We ran r²SCAN+rVV10 on monoclinic gold monofluoride in P2₁/m, #11 and found that its shear modulus is 21.7 GPa, its Young's modulus is 57.0 GPa, its Poisson ratio is 0.32, its density is 12.3 g/cm³, its hydrostatic bulk modulus is 29.9 GPa and its universal anisotropy index is 9.7.

When triclinic PtC₄O₂N₂H₁₀Cl₂ in P-1, #2 is calculated with r²SCAN+rVV10, the shear modulus is 7.4 GPa, the Young's modulus is 19.0 GPa, the Poisson ratio is 0.29, the density is 2.94 g/cm³, the hydrostatic bulk modulus is 14.1 GPa and the universal anisotropy index is 2.4.

We ran r²SCAN on hexagonal Y₃RuIn₃Ge₂ in P-62m, #189 and found that its shear modulus is 55.4 GPa, its Young's modulus is 137 GPa, its Poisson ratio is 0.24, its density is 7.15 g/cm³, its hydrostatic bulk modulus is 88.2 GPa and its universal anisotropy index is 0.21.

When hexagonal Zr₅Ga₃O in P6₃/mcm, #193 is calculated with r²SCAN, the shear modulus is 81.7 GPa, the Young's modulus is 204 GPa, the Poisson ratio is 0.25, the density is 7.08 g/cm³, the hydrostatic bulk modulus is 135 GPa and the universal anisotropy index is 0.04.

We ran r²SCAN on triclinic dimagnesium diborate in P-1, #2 and found that its shear modulus is 66.4 GPa, its Young's modulus is 170 GPa, its Poisson ratio is 0.28, its density is 2.92 g/cm³, its hydrostatic bulk modulus is 121 GPa and its universal anisotropy index is 1.5. In experiments on Mg2B2O5 (P-1), the density is 2.92 g/cm³ (triclinic). In experiments on Mg2B2O5 (phase not stated), the Young's modulus is 264.6 GPa (single crystal, whisker, along its axis).

When monoclinic Sc₆Ge₂BiSe₃ in C2/m, #12 is calculated with r²SCAN, the shear modulus is 49.2 GPa, the Young's modulus is 121 GPa, the Poisson ratio is 0.23, the density is 5.44 g/cm³, the hydrostatic bulk modulus is 76.3 GPa and the universal anisotropy index is 0.30.

When orthorhombic NiCo₂S₆ in Pbca, #61 is calculated with r²SCAN, the shear modulus is 66 GPa and the Young's modulus is 164 GPa.

When hexagonal TiVGeC in P6₃mc, #186 is calculated with r²SCAN, the shear modulus is 111 GPa and the Young's modulus is 276 GPa.

When tetragonal Mg₄HgCd₃Zn₄As₈ in I4₁, #80 is calculated with r²SCAN, the shear modulus is 25 GPa and the Young's modulus is 65 GPa.

We ran r²SCAN on tetragonal Zr₅Cu₄ in I4/mmm, #139 and found that its shear modulus is 43 GPa and its Young's modulus is 115 GPa.

We ran r²SCAN on tetragonal Y₃Ag₂ in I4/mmm, #139 and found that its shear modulus is 32.1 GPa, its Young's modulus is 82.0 GPa, its Poisson ratio is 0.28, its density is 6.21 g/cm³, its hydrostatic bulk modulus is 61.7 GPa and its universal anisotropy index is 0.06.

We ran r²SCAN on chalcopyrite magnesium silicon arsenide in I-42d, #122 and found that its shear modulus is 32 GPa and its Young's modulus is 83 GPa.